{"formula": "monoclinic FNa2S2V", "sg": "C2/m", "case": "external pressure of 16 GPa", "xc": "TM", "density of states within about 0.4 eV of the Fermi level [states/eV per atom]": 0.285, "largest spin moment on one atom [μB]": 0.927}
{"formula": "monoclinic Ga2MgPd8", "sg": "C2/m", "xc": "r²SCAN", "mean interband ε2 from 800 to 2500 nm": 36}
{"formula": "CsK2NbO4", "sg": "I-42m", "xc": "r²SCAN", "formation energy [eV per atom]": -2.38}
{"formula": "Pd(001) in contact with Pb-terminated PbTiO3(100)", "xc": "r2SCAN+rVV10 with HSE06 band edges", "electron barrier [eV]": 1.67}